Li2PtH6 in Fm-3m was studied in DFT (r2SCAN), where its conduction-band Fröhlich electron–phonon coupling constant equals 2.05, its conduction-band polaron binding energy equals 95 meV, its electron polaron effective mass equals 0.58 m0, its hole polaron coupling constant (Froehlich alpha) equals 2.84, its stabilisation energy of the hole polaron equals 133 meV and its m_pol (holes) equals 1.4 m0.